Q: What does r²SCAN and r²SCAN+rVV10 give for CaAu2GeS4 (I222)?
A: The ε∞ is 6.26, the ionic contribution to the dielectric constant is 7.50, the index of refraction (n) is 2.50, the optical anisotropy Δn is 0.247, the normal-incidence reflectivity from ε∞ is 0.184 and the electronic polarizability is 28.0 Å³ per formula unit.

Task: estimate the HSE06 result for SrH4P2O6 (P-1).
Answer: ε∞ 2.46, index of refraction (n) 1.57, optical anisotropy Δn 0.061, normal-incidence reflectivity from ε∞ 0.049 and electronic polarizability 11.4 Å³ per formula unit

Q: What does r²SCAN+U and HSE06 give for FeInTeO6 (P42nm)?
A: The ε∞ is 4.39, the ionic contribution to the dielectric constant is 9.72, the index of refraction (n) is 2.10, the optical anisotropy Δn is 0.105, the normal-incidence reflectivity from ε∞ is 0.125 and the electronic polarizability is 13.2 Å³ per formula unit.

Q: What does r²SCAN and r²SCAN+rVV10 give for KAl2(PO4)2F·4H2O (Pba2)?
A: The ε∞ is 2.37, the ionic contribution to the dielectric constant is 3.19, the index of refraction (n) is 1.54, the optical anisotropy Δn is 0.011, the normal-incidence reflectivity from ε∞ is 0.045 and the electronic polarizability is 18.4 Å³ per formula unit.
Measurements on KAl2(PO4)2F·4H2O (Pba2) find a refractive index of 1.533 (orthorhombic, at 589 nm, greatest principal value).

Task: estimate the r²SCAN and r²SCAN+rVV10 result for Cs2GeS4 (C2/m).
Answer: ε∞ 3.68, ionic contribution to the dielectric constant 2.61, index of refraction (n) 1.92, optical anisotropy Δn 0.175, normal-incidence reflectivity from ε∞ 0.099 and electronic polarizability 25.0 Å³ per formula unit

Task: estimate the HSE06 result for PdSe2O5 (C2/c).
Answer: ε∞ 3.89, index of refraction (n) 1.97, optical anisotropy Δn 0.100, normal-incidence reflectivity from ε∞ 0.107 and electronic polarizability 13.4 Å³ per formula unit

Q: What does HSE06 give for Cs3PuO4(OH)2·3H2O (C2/c)?
A: The ε∞ is 2.65, the index of refraction (n) is 1.63, the optical anisotropy Δn is 0.077, the normal-incidence reflectivity from ε∞ is 0.057 and the electronic polarizability is 24.4 Å³ per formula unit.

Task: estimate the r²SCAN+rVV10 and HSE06 result for CsCeS2 (R-3m).
Answer: ε∞ 4.38, ionic contribution to the dielectric constant 6.85, index of refraction (n) 2.09, optical anisotropy Δn 0.145, normal-incidence reflectivity from ε∞ 0.125 and electronic polarizability 15.9 Å³ per formula unit

Task: estimate the r2SCAN result for NaP5 (Pnma) (remark: has imaginary modes).
Answer: ε∞ 8.62, index of refraction (n) 2.94, optical anisotropy Δn 0.359, normal-incidence reflectivity from ε∞ 0.242, electronic polarizability 21.7 Å³ per formula unit and highest infrared-active longitudinal optical mode frequency 489 cm⁻¹

Q: What does r2SCAN give for Ti3Po2O10 (P1)?
A: The ε∞ is 6.17, the min ω_opt(Γ) is 42 cm⁻¹ and the wavenumber of the highest vibrational mode at the Brillouin zone center with TO–LO splitting is 792 cm⁻¹.

Task: estimate the HSE06 result for Li2U3O7(PO4)2 (I41/amd).
Answer: ε∞ 2.89, index of refraction (n) 1.70, optical anisotropy Δn 0.091, normal-incidence reflectivity from ε∞ 0.067 and electronic polarizability 29.7 Å³ per formula unit

Task: estimate the r2SCAN result for Ba3Ho4O9 (R32).
Answer: ε∞ 3.93, index of refraction (n) 1.98, optical anisotropy Δn 0.029, normal-incidence reflectivity from ε∞ 0.108, electronic polarizability 31.6 Å³ per formula unit and highest infrared-active longitudinal optical mode frequency 679 cm⁻¹

Task: estimate the r²SCAN and r²SCAN+rVV10 result for Ag2MgSnTe4 (I-4).
Answer: ε∞ 9.39, ionic contribution to the dielectric constant 1.93, index of refraction (n) 3.06, optical anisotropy Δn 0.025, normal-incidence reflectivity from ε∞ 0.258 and electronic polarizability 46.5 Å³ per formula unit

Q: What does HSE06 give for SrGeV2O8 (C2/c)?
A: The ε∞ is 3.45, the index of refraction (n) is 1.86, the optical anisotropy Δn is 0.074, the normal-incidence reflectivity from ε∞ is 0.090 and the electronic polarizability is 17.7 Å³ per formula unit.

Task: estimate the r²SCAN+U and HSE06 result for BaNi3V2O8(OH)2 (R-3m).
Answer: ε∞ 3.81, index of refraction (n) 1.95, optical anisotropy Δn 0.004, normal-incidence reflectivity from ε∞ 0.104, electronic polarizability 24.1 Å³ per formula unit and highest infrared-active longitudinal optical mode frequency 3321 cm⁻¹

Task: estimate the HSE06 result for monoclinic InNbO4.
Answer: ε∞ 4.54, index of refraction (n) 2.13, optical anisotropy Δn 0.098, normal-incidence reflectivity from ε∞ 0.130 and electronic polarizability 9.37 Å³ per formula unit

Q: What does r2SCAN give for β-Bi2O3?
A: The ε∞ is 5.71, the lowest optical phonon frequency is 30 cm⁻¹, the wavenumber of the highest vibrational mode at the Brillouin zone center with TO–LO splitting is 646 cm⁻¹, the lowest polar phonon frequency is 48 cm⁻¹ and the width of the negative-permittivity region between 30 and 330 cm⁻¹ is 18 cm⁻¹.

Task: estimate the HSE06, on the structure from r²SCAN+U result for Gd3AlO6 (Cmc21).
Answer: ε∞ 3.68

Task: estimate the HSEsol result for Al2SbP (P-4m2).
Answer: ε∞ 8.80, min ω_opt(Γ) 103 cm⁻¹ and wavenumber of the highest vibrational mode at the Brillouin zone center with TO–LO splitting 434 cm⁻¹

Task: estimate the r²SCAN+U and HSE06 result for K4Fe3F12 (C2/m) (remark: has imaginary modes).
Answer: ε∞ 2.26, index of refraction (n) 1.50, optical anisotropy Δn 0.020, normal-incidence reflectivity from ε∞ 0.040, electronic polarizability 18.8 Å³ per formula unit and highest infrared-active longitudinal optical mode frequency 588 cm⁻¹

Q: What does r2SCAN give for SrMg3TiN4 (Cm)?
A: The ε∞ is 5.54, the ionic contribution to the dielectric constant is 10.0, the index of refraction (n) is 2.35, the optical anisotropy Δn is 0.073, the normal-incidence reflectivity from ε∞ is 0.163 and the electronic polarizability is 17.3 Å³ per formula unit.

Q: What does HSE06 give for AlPSe2S2 (P222)?
A: The ε∞ is 4.15, the index of refraction (n) is 2.04, the optical anisotropy Δn is 0.132, the normal-incidence reflectivity from ε∞ is 0.116 and the electronic polarizability is 19.8 Å³ per formula unit.

Q: What does HSE06 give for Ca2InAlO5 (Cmc21)?
A: The ε∞ is 3.46, the index of refraction (n) is 1.86, the optical anisotropy Δn is 0.057, the normal-incidence reflectivity from ε∞ is 0.091 and the electronic polarizability is 11.7 Å³ per formula unit.

Task: estimate the r²SCAN and HSE06 result for K2IrF6 (P-3m1).
Answer: ε∞ 2.28, ionic contribution to the dielectric constant 3.92, index of refraction (n) 1.51, optical anisotropy Δn 0.032, normal-incidence reflectivity from ε∞ 0.041 and electronic polarizability 9.41 Å³ per formula unit